Simulation summary

DFT (r2SCAN) gives Co$_{5}$Ni$_{4}$Ir (P1) a mean Bader basin volume (Co) of 10.3 Å³, a mean Bader basin volume (Ni) of 10.7 Å³ and a mean Bader basin volume (Ir) of 16.2 Å³.
DFT (r2SCAN) predicts that K$_{2}$InGaF$_{6}$ (R$\bar{3}$) has a mean Bader basin volume (K) of 20.1 Å³, a mean Bader basin volume (In) of 26.9 Å³, a mean Bader basin volume (Ga) of 6.5 Å³ and a mean Bader basin volume (F) of 15.8 Å³.
r2SCAN+U predicts that CoSb2O6 (P42/mnm) has a mean Bader basin volume (Co) of 8.9 Å³, a mean Bader basin volume (Sb) of 9.0 Å³ and a mean Bader basin volume (O) of 12.5 Å³.
DFT (r2SCAN) gives Cm$_{2}$Tl$_{3}$Pb$_{3}$ (Pmmm) a mean Bader basin volume (Cm) of 23.5 Å³, a mean Bader basin volume (Tl) of 29.0 Å³ and a mean Bader basin volume (Pb) of 30.5 Å³.
DFT (r2SCAN) predicts that Li$_{6}$NI$_{3}$ (I4/m) has a mean Bader basin volume (Li) of 4.1 Å³, a mean Bader basin volume (N) of 31.8 Å³ and a mean Bader basin volume (I) of 53.0 Å³.
DFT (r2SCAN) gives BaTi$_{2}$P$_{2}$O (P4/mmm) a mean Bader basin volume (Ba) of 26.4 Å³, a mean Bader basin volume (Ti) of 9.5 Å³, a mean Bader basin volume (P) of 28.5 Å³ and a mean Bader basin volume (O) of 11.9 Å³.
DFT (r2SCAN) predicts that Lu$_{5}$Ge$_{3}$O (I4/mcm) has a mean Bader basin volume (Lu) of 16.1 Å³, a mean Bader basin volume (Ge) of 31.7 Å³ and a mean Bader basin volume (O) of 12.8 Å³.
DFT (r2SCAN) predicts that La$_{3}$OsO$_{7}$ (Cmcm) has a mean Bader basin volume (La) of 18.2 Å³, a mean Bader basin volume (Os) of 10.9 Å³ and a mean Bader basin volume (O) of 13.6 Å³.
r2SCAN+rVV10 predicts that AuS$_{2}$O$_{6}$F$_{2}$ (P$\bar{1}$) has a mean Bader basin volume (Au) of 19.2 Å³, a mean Bader basin volume (S) of 3.7 Å³, a mean Bader basin volume (O) of 15.6 Å³ and a mean Bader basin volume (F) of 14.6 Å³.
DFT (r2SCAN) gives ScNb$_{2}$B$_{4}$ (Immm) a mean Bader basin volume (Sc) of 8.8 Å³, a mean Bader basin volume (Nb) of 13.3 Å³ and a mean Bader basin volume (B) of 9.9 Å³.
r2SCAN+rVV10 predicts that Hg$_{2}$PaCl$_{5}$ (I4/mmm) has a mean Bader basin volume (Hg) of 34.7 Å³, a mean Bader basin volume (Pa) of 18.8 Å³ and a mean Bader basin volume (Cl) of 32.4 Å³.
DFT (r2SCAN) predicts that LaMg$_{2}$Pd$_{4}$Zn (R$\bar{3}$m) has a mean Bader basin volume (La) of 23.2 Å³, a mean Bader basin volume (Mg) of 6.0 Å³, a mean Bader basin volume (Pd) of 24.8 Å³ and a mean Bader basin volume (Zn) of 12.4 Å³.
DFT (r2SCAN) predicts that Cs3BiV2O8 (P-3m1) has a mean Bader basin volume (Cs) of 34.2 Å³, a mean Bader basin volume (Bi) of 17.5 Å³, a mean Bader basin volume (V) of 7.5 Å³ and a mean Bader basin volume (O) of 17.5 Å³.
DFT (r2SCAN) gives Sr$_{2}$PdPt$_{3}$Ge$_{4}$ (P$\bar{4}$m2) a mean Bader basin volume (Sr) of 17.7 Å³, a mean Bader basin volume (Pd) of 20.2 Å³, a mean Bader basin volume (Pt) of 24.6 Å³ and a mean Bader basin volume (Ge) of 16.9 Å³.
r2SCAN+rVV10 gives Rb2TlZnCl5 (I4/mcm) a mean Bader basin volume (Rb) of 25.9 Å³, a mean Bader basin volume (Tl) of 33.3 Å³, a mean Bader basin volume (Zn) of 12.1 Å³ and a mean Bader basin volume (Cl) of 32.2 Å³.
r2SCAN+rVV10 predicts that Cs$_{3}$Tl$_{2}$Br$_{5}$Cl$_{2}$ (I4/mmm) has a mean Bader basin volume (Cs) of 41.6 Å³, a mean Bader basin volume (Tl) of 22.4 Å³, a mean Bader basin volume (Br) of 38.7 Å³ and a mean Bader basin volume (Cl) of 40.4 Å³.